Simulation summary

[DFT-r2SCAN] Y2Ni2In in Cmmm: permittivity at 633 nm (ε1) = -4.6, permittivity at 633 nm (ε2) = 16
[DFT-r2SCAN] HfZrRh in Cmcm: permittivity at 633 nm (ε1) = 3.3, permittivity at 633 nm (ε2) = 27
[DFT-r2SCAN] BaPt2CuGa4 in R-3m, #166: permittivity at 633 nm (ε1) = -6.6, permittivity at 633 nm (ε2) = 14
[DFT-r2SCAN] La2RhAu in Amm2: permittivity at 633 nm (ε1) = -3.0, permittivity at 633 nm (ε2) = 18